We ran r2SCAN+rVV10 on cubic TiN(100) covered by orthorhombic IrSi(101) and found that its d_min (film–substrate) is 1.89 Å and its CPD is 2.37 eV.

When Ti₄Cu₃Au in P4mm, #99 is calculated with r2SCAN, the interband part of Im ε(ω) at a photon energy of 0.5 eV is 11, the interband part of Im ε(ω) at a photon energy of 0.75 eV is 17, the interband part of Im ε(ω) at a photon energy of 1 eV is 32, the interband part of Im ε(ω) at a photon energy of 1.25 eV is 30, the interband part of Im ε(ω) at a photon energy of 1.5 eV is 27 and the interband part of Im ε(ω) at a photon energy of 2 eV is 34.